Simulation summary

* NaBaSrPt in P3m1: r2SCAN+rVV10 volume of the unit cell (Z = 1) 168.2 Å³, volume per atom 42.04 Å³
* cubic potassium hexachlororhenate: SevenNet-l3i5 (machine-learned potential) (remark: not the ground state) volume of the unit cell 1032 Å³, number of formula units Z 4
* Po1 Rb2 in I4/mmm: r2SCAN+D3(BJ)-ATM volume of the unit cell 325.7 Å³, number of atoms in the cell 6
* Fe1 K1 O6 Ti2 in Imm2: DFT-r2SCAN volume of the unit cell 527.6 Å³, number of formula units Z 4
* In3 Mg6 Tl1 in P2_1/m: DFT-r2SCAN volume of the unit cell (20 atoms) 453.2 Å³, volume per atom 22.66 Å³
* Cd2 Sr1 Te4 Y1 in Cmmm: DFT-PBEsol volume of the unit cell 487.6 Å³, number of formula units Z 2, volume per atom 30.48 Å³
* Ag3PbZn2O6 in C2/m: DFT-r2SCAN volume of the unit cell 324.5 Å³, number of atoms in the cell 24
* YScAl2O6 in I-42m: DFT-PBEsol volume of the unit cell (20 atoms) 192.9 Å³
* δ-AuSn in P6_3/mmc: DFT-PBEsol volume of the unit cell (Z = 2) 90.18 Å³
* Mo1 Ti1 in Cmmm: PET-OMat-S (machine-learned potential) volume of the unit cell (4 atoms) 63.78 Å³
* Ac1 Se2 Tl1 in P6_3/mmc: r2SCANh volume of the unit cell 277.7 Å³, number of formula units Z 2, volume per atom 34.71 Å³
* Br1 I1 N2 Ti2 in Pmm2: DFT (LDA) volume of the unit cell 109.3 Å³, number of atoms in the cell 6
* β-mercury sulfide: B3LYP volume of the unit cell (Z = 4) 220.3 Å³
* Mn3 O5 in P-1: PBE+U volume of the unit cell (Z = 2) 181.3 Å³
* Bi2 Ni1 in C2/m: DFT-PBEsol volume of the unit cell (12 atoms) 276.2 Å³, volume per atom 23.02 Å³
* H1 Na1 Rb2 Te1 in P4/mmm: DFT-HSE06 volume of the unit cell 158.5 Å³, number of formula units Z 1